Simulation summary

1. Br6Cl2Fe2Pd (P-3, #147): r2SCAN+U+rVV10 monolayer total magnetic moment 8 μB per formula unit, layer height h from lowest to highest nucleus 8.91 angstrom, strain ε of the layer when freed from the bulk 0.0 %, d_interlayer (bulk) 8.99 angstrom, closest atomic contact between neighboring layers 3.68 angstrom
2. copper trifluoride (C2/m, #12): r2SCAN+rVV10 monolayer total magnetic moment 2 μB per formula unit, layer height h from lowest to highest nucleus 2.05 angstrom, d_interlayer (bulk) 4.39 angstrom, closest atomic contact between neighboring layers 2.81 angstrom